When Ca3PF3 (space group P21/m) is calculated with hybrid DFT (HSE06), the cell volume is 292.1 Å³ and the number of formula units Z is 2.
We ran DFT (r2SCAN) on As$_{3}$Ba$_{4}$Cd$_{2}$F$_{4}$Mg$_{2}$Sb (space group Cmm2) and found that its cell volume (32 atoms) is 768.3 Å³.